{"formula": "In3PO4", "sg": "#173", "case": "substitutional Mg on the In site", "xc": "r²SCAN with HSE06 band edges", "unpaired electrons (charge +1)": 0.00, "unpaired electrons (charge 0)": 1, "unpaired electrons (charge -1)": 0.00}
{"formula": "orthorhombic GdMnO3", "xc": "r²SCAN+U", "mean spins with what they induce (Gd) [μB]": 7, "mean spins with what they induce (Mn) [μB]": 4}
{"formula": "epsilon-InSe", "xc": "r²SCAN+rVV10 and r²SCAN", "remark": "signs depend on the cell's orientation", "piezoelectric strain coefficient (d22) [pC/N]": 0.1}
{"formula": "ThPt2", "sg": "I4/mmm", "xc": "r²SCAN", "mean Bader basin volume (Th) [Å³]": 20.2, "mean Bader basin volume (Pt) [Å³]": 21.5}
{"formula": "Ba2SrY2Cu2PtO10", "sg": "#12", "xc": "r²SCAN+U", "net magnetic moment [μB/atom]": 0.00}
{"formula": "Bi2OSe2", "sg": "C2/m", "xc": "HSE06+D3(BJ)", "calculated band gap [eV]": 1.27}
{"formula": "Mg2Pt", "sg": "#140", "xc": "PBEsol + spin-orbit coupling", "phonon-limited resistivity at 300 K [μΩ cm]": 9.4}
{"formula": "MgNiPdSn", "sg": "F-43m", "xc": "r²SCAN", "interband ε2 (0.5 eV)": 12, "interband ε2 (0.75 eV)": 3.4, "interband ε2 (1 eV)": 2.1, "interband ε2 (1.25 eV)": 3.6, "interband ε2 (1.5 eV)": 5.2, "interband ε2 (2 eV)": 7.0}
{"formula": "Sr2GdOsO6", "sg": "#12", "xc": "r²SCAN shifted to the HSE06 gap", "calculated onset above band gap [eV]": 0.71, "onset of direct absorption at 10 per μm [eV]": 2.99, "direct absorption at 589 nm [per μm]": 0.00, "efficiency of an ideal solar cell 0.5 μm thick by direct absorption [%]": 5.8}
{"formula": "V2CoPt8", "sg": "C2/m", "xc": "r²SCAN", "field gradient Vzz (V) [×10²¹ V/m²]": -1.21, "quadrupole coupling size (V) [MHz]": 1.52, "highest NQR line (V) [MHz]": 0.325}
{"formula": "BiCu6O8", "sg": "#225", "xc": "r²SCAN", "mean on site force constant (Bi) [N/m]": 241, "mean on site force constant (Cu) [N/m]": 220, "mean on site force constant (O) [N/m]": 184}
{"formula": "FeRuRh10", "sg": "#12", "xc": "PET-OMat-S (machine-learned potential)", "remark": "not the ground state", "transverse speed of sound in a polycrystal [km/s]": 3.480, "elastic Debye temperature [K]": 478.0}
{"formula": "BiMnInO6", "sg": "P-31c", "case": "at 300 K", "xc": "r²SCAN+U", "lattice thermal conductivity (a) [W/(m K)]": 11, "lattice thermal conductivity (b) [W/(m K)]": 11, "lattice thermal conductivity (c) [W/(m K)]": 9.6}
{"formula": "Fe3Cu", "sg": "#221", "xc": "r²SCAN", "remark": "doubtful", "lowest optical phonon at the zone centre (negative if imaginary) [cm⁻¹]": 178.7}
{"formula": "SrCaSi2", "sg": "Amm2", "xc": "r²SCAN", "plasma frequency [eV]": 2.47, "rms Fermi velocity [×10⁵ m/s]": 4.41, "resistivity times mean free path [×10⁻¹⁶ Ω m²]": 37.7, "lowest plasma frequency [eV]": 1.72, "highest plasma frequency [eV]": 3.04, "resistivity times mean free path along best axis [×10⁻¹⁶ Ω m²]": 27.1}
{"formula": "CaGeN", "sg": "P4/nmm", "case": "+2% uniaxial strain along [001]", "xc": "HSE06", "lowest optical phonon at the zone centre (negative if imaginary) [cm⁻¹]": 129.0}